Within r²SCAN + spin-orbit coupling, LaNiIrGe₂ (I4̄m2) is found to have a spin magnetisation of 0.11 T.
V₇Sn (I4/mmm) was studied in r²SCAN + spin-orbit coupling, where its spin magnetisation equals 0.07 T.
FeCo₂InC (P4/mmm) was studied in r²SCAN + spin-orbit coupling, where its spin magnetisation equals 0.84 T.
Within r²SCAN + spin-orbit coupling, RhPd₁₄Cu (Amm2) is found to have a spin magnetisation of 0.35 T.